Calculated properties

According to r2SCAN+D3(BJ)-ATM, VNbMoP3 (space group R3) (-1.6% biaxial strain in the (0001) plane) has an electronic density of states near the Fermi level (within about 0.2 eV) of 0.486 states/eV per atom, an energy relative to the unstrained structure of 6.930 meV atom⁻¹ and a mean biaxial stress (tension positive) of -4.858 GPa. According to DFT (r2SCAN), neutral antisite lanthanum on the mercury sublattice in LaHg2Tl (space group Fm-3m) (32-site supercell) has an electronic density of states near the Fermi level (within about 0.4 eV) of 0.525 states/eV per atom. According to r2SCAN+rVV10, Pm-3m RuAl(110) grown on Pnma GdAlO3(100) (remark: this method failed a lab check: work of separation) has a work of separation per unit area of 1.70 J/m^2. At the DFT (r2SCAN) level, Pd2PtZn5 (space group I4/mmm) shows a width of the energy range where the principal components of Re ε differ in sign of 0.00 eV and a mean ε2 over 800–2500 nm (interband only, no Drude term) of 53.